Calculated properties

Formula & Space group & Theory & Result \\
\hline
NaPb$_{2}$BiO$_{6}$ & R3, rhombohedral & DFT (r2SCAN) & unit cell volume (hexagonal axes) 434.7 Å³; number of formula units Z 3; volume per atom 14.49 Å³ \\
CaB$_{2}$S$_{4}$ & Cccm, orthorhombic & SevenNet-0 (machine-learned potential) & volume of the conventional unit cell 505.0 Å³; number of atoms in the cell 28 \\